First-principles data

Within r²SCAN, VSi2 on AlGaSb2(110) is found to have an interface energy E_int of 1.35 J/m^2. Within r2SCAN+SOC, orthorhombic ZnSO₄ (Cmcm) is found to have a SOC-induced valence-band spin splitting of 0.00 meV, a VB spin-splitting coefficient α of 0.00 eV Å, a SOC-induced conduction-band spin splitting of 0.00 meV and a coefficient α of the linear-in-k spin splitting in the conduction band of 0.00 eV Å. HfSnO4 (P-4m2) (at 3 GPa) was studied in GGA-PBEsol, where its mean atomic volume equals 11.0 Å³ per atom. tetragonal NaBa₂AgO₄ (P4/mmm) (at 300 K) was studied in r²SCAN, where its phonon frequency below which 50% of the heat is carried equals 67 1/cm and its phonon frequency below which 90% of the heat is carried equals 235 1/cm.